We ran HSE06 on In2Ga2BAs5 in I-4m2 and found that its unit cell volume is 457.0 Å³, its number of atoms in the cell is 20 and its volume per atom is 22.85 Å³.

When NaCaAlSi2O7 in P21 is calculated with r²SCAN, the conventional cell volume is 293.5 Å³, the number of atoms in the cell is 24 and the volume per atom is 12.23 Å³.

When AlGa2Zr in I-4m2, tetragonal is calculated with PBEsol, the unit cell volume (Z = 2) is 135.8 Å³.

When Zn3FeZr4 in P4/mmm, tetragonal is calculated with r²SCAN, the unit cell volume is 143.5 Å³, the number of atoms in the cell is 8 and the volume per atom is 17.94 Å³.

When Mg2Pb in P-3m1 is calculated with EAM (force field) (remark: doubtful: it relaxed to a cell whose proportions differ from the given one's by over 8%), the unit cell volume is 75.95 Å³ and the number of atoms in the cell is 3.

We ran HSE06 on orthorhombic TaNaO3 in Pnma, orthorhombic and found that its volume of the conventional unit cell is 235.0 Å³, its number of formula units Z is 4 and its volume per atom is 11.75 Å³.

When 3C-AlN is calculated with PET-OMat-S (machine-learned potential), the volume of the conventional unit cell (8 atoms) is 85.30 Å³.

When Cd3SeTe2 in I-4m2, tetragonal is calculated with PBE, the volume of the conventional unit cell is 410.3 Å³ and the number of formula units Z is 2.

When rock-salt RbCl in Fm-3m is calculated with PBEsol, the unit cell volume is 280.6 Å³ and the number of atoms in the cell is 8.

When WTaO4 in P-6m2, hexagonal is calculated with rVV10, the volume of the conventional unit cell (6 atoms) is 72.94 Å³.

We ran r2SCAN+rVV10 on VSn2LiRb4O7 in R3m, rhombohedral and found that its unit cell volume (hexagonal axes) is 942.3 Å³ and its number of formula units Z is 3.

We ran r²SCAN on Cu4HfMg in F-43m, cubic and found that its conventional cell volume (24 atoms) is 338.9 Å³.